Simulation summary

Compound & Space group & Theory & Electronic permittivity & Lowest optical vibration at Γ [cm⁻¹] & Highest vibration at Γ, with the longitudinal shift [cm⁻¹] \\
\hline
monoclinic Al$_2$Ge$_2$O$_7$ & C2/c, No. 15 & r2SCAN & 2.96 & 105 & 1037 \\